DFT results

- Ag2CdGeTeSe3 (Cm): r2SCAN+rVV10 constant-volume heat capacity at 50 K 93.6 J/(mol K), constant-volume heat capacity at 100 K 149.6 J/(mol K), constant-volume heat capacity at 200 K 184.0 J/(mol K), constant-volume heat capacity at 298 K 192.0 J/(mol K), constant-volume heat capacity at 600 K 197.6 J/(mol K), constant-volume heat capacity at 1000 K 199.2 J/(mol K)
- Ba₂CoNbO₆ (#139): r2SCAN+U constant-volume heat capacity at 50 K 37 J/(mol K), constant-volume heat capacity at 100 K 97 J/(mol K), constant-volume heat capacity at 200 K 172 J/(mol K), constant-volume heat capacity at 298 K 205 J/(mol K), constant-volume heat capacity at 600 K 236 J/(mol K), constant-volume heat capacity at 1000 K 244 J/(mol K)